Calculated properties

With r2SCAN+rVV10, we obtain for trigonal Ge1 Mn2 Se5 in P3̄ a unit cell volume (Z = 6) of 1059 Å³.
With GGA-PBEsol, we obtain for trigonal O8 Sn3 Ti1 in P3m1 a unit cell volume of 332.0 Å³ and a number of atoms in the cell of 12.
Calculations on Cd3GaSb3 in Pnma with r2SCAN+rVV10 yield a unit cell volume of 842.2 Å³ and a number of formula units Z of 4.
With r²SCAN, we obtain for monoclinic dysprosium tantalate in P2/c a unit cell volume of 147.0 Å³ and a number of formula units Z of 2.
Calculations on tetragonal N4 Ta1 Ti4 in I4/m with MACE-MPA-0 (machine-learned potential) yield a unit cell volume of 193.7 Å³ and a number of formula units Z of 2.
Calculations on rhombohedral C10 Ge1 Si8 Sn1 in R3m with GGA-PBEsol yield a unit cell volume (hexagonal axes) of 660.6 Å³ and a number of atoms in the cell of 60.
Calculations on cubic Ag1 In1 Pd1 Re1 in F4̄3m with GGA-PBEsol yield a unit cell volume of 264.6 Å³, a number of formula units Z of 4 and a volume per atom of 16.54 Å³.
With SevenNet-l3i5+D3(BJ) (machine-learned potential), we obtain for monoclinic O6 Sc1 Sr2 Ta1 in C2/c a unit cell volume (40 atoms) of 528.6 Å³.
Calculations on monoclinic Ag1 Cd2 Cu3 S4 Si2 Te4 in C2 with r²SCAN yield a unit cell volume of 770.5 Å³, a number of formula units Z of 2 and a volume per atom of 24.08 Å³.
Calculations on trigonal Br6 K1 Pa1 Rb1 in P3̄1c with r2SCAN+rVV10 yield a unit cell volume (18 atoms) of 731.5 Å³ and a volume per atom of 40.64 Å³.
Calculations on orthorhombic Cu1 Hf1 Mo1 Ti1 in Imm2 with GGA-PBEsol yield a unit cell volume (8 atoms) of 126.5 Å³ and a volume per atom of 15.81 Å³.
Calculations on tetragonal Al1 In1 N2 in I4̄2d with r²SCAN yield a unit cell volume of 203.5 Å³ and a number of formula units Z of 4.